Computed values

Q: What does DFT-HSE06 give for Be incorporated on the Ga sublattice complexed with Be incorporated on the Ga sublattice in ZB GaAs (remark: shallow levels aren't counted)?
A: The charge state stable across the entire band gap is -2 e.

Task: estimate the DFT-HSE06 result for an interstitial Na atom complexed with a substitutional Sn impurity in Si-I (remark: shallow levels aren't counted).
Answer: charge state stable across the entire band gap 1 e

Q: What does DFT-HSE06 give for Ga on Si's site next to Sn on Ge's site in zinc-blende SiGe (F-43m) (an ordered alloy) (remark: shallow levels aren't counted)?
A: The charge state stable across the entire band gap is -1 e.